1. Si3N4 glass, tantalum substitutional on silicon (Ta_Si), arithmetic mean over sites: HSE06 (remark: this method missed its lab check in oxides; a learned potential made the glass; only 3 of 6 sites gave a value) vertical trap level above the valence band edge for q = 0 → -1 3.28 eV, vertical (Franck–Condon) 0 → -1 transition level below the CBM 0.88 eV
2. GeO glass (atomic ratio Ge:O = 33.3:66.7), ruthenium substitutional on germanium (Ru_Ge), arithmetic mean over sites: HSE06 (remark: this method missed its lab check; a learned potential made the glass; only 1 of 6 sites gave a value) vertical trap level above the valence band edge for q = -1 → -2 6.44 eV, vertical (Franck–Condon) -1 → -2 transition level below the CBM -1.28 eV